DFT results

Calculations on eta-AuSn4 (Ccce, orthorhombic) with MS2 yield a cell volume V of 512.0 Å³ and a number of formula units Z of 4.
Calculations on TiO2(B) (C2/m) with DFT (PBEsol) yield a cell volume V (24 atoms) of 283.9 Å³.
Calculations on BaNi3Ga2 (C2/m, monoclinic) with DFT (r2SCAN) yield a cell volume V of 444.0 Å³ and a number of formula units Z of 4.
With DFT (r2SCAN), we obtain for Mg3Rh3Ge (R-3m, rhombohedral) a cell volume V (hexagonal axes, Z = 3) of 335.1 Å³ and a volume per atom of 15.96 Å³.
Calculations on ordered Cd0.8Hg0.2Se0.2Te0.8 (Imm2, orthorhombic) with MACE-MPA-0+D3(BJ) (machine-learned potential) yield a cell volume V (20 atoms) of 678.0 Å³.
With DFT (PBEsol), we obtain for NiZnSn2 (P-3m1, trigonal) a cell volume V of 74.75 Å³ and a number of formula units Z of 1.
With DFT (r2SCAN), we obtain for MnFe4Co2Ni (I4/mmm, tetragonal) a cell volume V of 185.7 Å³ and a number of atoms in the cell of 16.
With PET-OMat-S (machine-learned potential), we obtain for delta′-NbN (P63/mmc) a cell volume V (4 atoms) of 43.73 Å³ and a volume per atom of 10.93 Å³.
With SevenNet-l3i5 (machine-learned potential), we obtain for FeRu (C2/m, monoclinic) a cell volume V (Z = 4) of 98.04 Å³.
Calculations on Zn2GeSiP4 (I-4, tetragonal) with optB88-vdW yield a cell volume V of 322.0 Å³ and a number of formula units Z of 2.
Calculations on vanadium diselenide (R3m, rhombohedral) with DFT-LDA (remark: doubtful) yield a cell volume V (hexagonal axes) of 164.2 Å³, a number of formula units Z of 3 and a volume per atom of 18.25 Å³.
With DFT (r2SCAN), we obtain for CoPt8 (I4/mmm) a cell volume V (Z = 2) of 268.9 Å³ and a volume per atom of 14.94 Å³.
With MACE-MPA-0 (machine-learned potential), we obtain for La4Sc (I4/mmm, tetragonal) a cell volume V of 344.1 Å³, a number of formula units Z of 2 and a volume per atom of 34.41 Å³.
Calculations on Mg2HfZrRh4 (P4/mmm, tetragonal) with DFT (r2SCAN) yield a cell volume V of 127.9 Å³, a number of formula units Z of 1 and a volume per atom of 15.98 Å³.
Calculations on CsLiTcI6 (P312) with r2SCAN+rVV10 yield a cell volume V of 394.9 Å³ and a number of formula units Z of 1.
Calculations on AgAu7Zn8 (Pm-3m) with MACE-MPA-0 (machine-learned potential) yield a cell volume V of 258.2 Å³ and a number of formula units Z of 1.
Calculations on CaCoNiP2 (I-4m2, tetragonal) with DFT (r2SCAN) yield a cell volume V of 140.7 Å³ and a number of formula units Z of 2.
Calculations on Fe4Ni (R-3m, rhombohedral) with DFT (PBE) yield a cell volume V (hexagonal axes, Z = 3) of 174.6 Å³.
With DFT (r2SCAN), we obtain for Lu3BiO3 (Imm2, orthorhombic) a cell volume V of 261.7 Å³, a number of formula units Z of 2 and a volume per atom of 18.69 Å³.
Calculations on HfTa2CN2 (I4mm, tetragonal) with HSE12s+SOC yield a cell volume V of 132.7 Å³ and a number of atoms in the cell of 12.
With PBE+U, we obtain for LiNiOF (P4/nmm, tetragonal) a cell volume V of 144.2 Å³ and a number of formula units Z of 4.
With SevenNet-0 (machine-learned potential), we obtain for beta-RbCuC2 a cell volume V (Z = 1) of 102.0 Å³ and a volume per atom of 25.49 Å³.
With DFT (PBE), we obtain for CdHfSb2 (P3m1, trigonal) a cell volume V (4 atoms) of 121.7 Å³.
Calculations on K2Cu(C2O4)2·4H2O (P2_1/c, monoclinic) with r2SCAN+rVV10 yield a cell volume V (54 atoms) of 562.7 Å³.